Computed values

PET-OMat-S (machine-learned potential) predicts that Si6Sn5Ge [P31m] has a volume of the conventional unit cell (Z = 1) of 321.8 Å³ and a volume per atom of 26.82 Å³.
PET-MAD-S 1.6 (machine-learned potential) gives TaZn5 [P-62m] a volume of the conventional unit cell of 88.12 Å³, a number of formula units Z of 1 and a volume per atom of 14.69 Å³.
DFT (LDA) predicts that Ti6HfSiC4 [P-6m2] has a volume of the conventional unit cell (Z = 1) of 146.6 Å³.
hybrid DFT (HSE06) gives LuLiO2 [P63/mmc] a volume of the conventional unit cell (Z = 2) of 114.0 Å³ and a volume per atom of 14.25 Å³.
MACE-MPA-0+D3(BJ) (machine-learned potential) predicts that Zr3S2Se4 [C2/m] has a volume of the conventional unit cell (Z = 2) of 426.7 Å³ and a volume per atom of 23.70 Å³.
GFN1-xTB (tight binding) predicts that NbPtS4 [P2/m] has a volume of the conventional unit cell (Z = 1) of 97.72 Å³ and a volume per atom of 16.29 Å³.
DFT (PBEsol) gives Cu4HfTe4 [I-42m] a volume of the conventional unit cell (Z = 2) of 428.2 Å³.
hybrid DFT (HSE06) predicts that NaSr2LaS4 [P2/m] has a volume of the conventional unit cell (Z = 1) of 210.8 Å³.
GFN1-xTB (tight binding) gives AlB4As5 [Fmm2] a volume of the conventional unit cell of 636.7 Å³ and a number of formula units Z of 4.
PET-OMAD-S (machine-learned potential) gives LiMgP [Pnma] a volume of the conventional unit cell (Z = 4) of 214.3 Å³ and a volume per atom of 17.85 Å³.
DFT (r2SCAN) predicts that TlAgV2O6 [C2/c] has a volume of the conventional unit cell (Z = 4) of 621.2 Å³.
DFT (LDA) gives chalcopyrite magnesium silicon arsenide a volume of the conventional unit cell (16 atoms) of 366.5 Å³.